Calculations on CuSnF6 in No. 2 with Boltzmann equation in the hybrid HSE06 yield a proportion of lattice thermal conductivity due to interband phonon tunnelling at 300 K (Boltzmann transport, HSE06) of 11.53 % and a mode-averaged phonon linewidth normalized by frequency at 300 K with the HSE06 hybrid functional of 4.0 %.

Calculations on Y3Cu2 in No. 127 with r2SCAN yield a width of the hyperbolic region of 0.00 eV and an avg. Im ε_inter for λ from 800 to 2500 nm of 36.

Calculations on NbAs(001) [I41md] deposited on Ta(110) [Im-3m] with r2SCAN+rVV10 yield a smallest cross-interface atomic separation of 2.57 Å.

Calculations on SrMgPdSi2 in No. 119 with r2SCAN yield a g(EF) of 0.30 per eV per atom.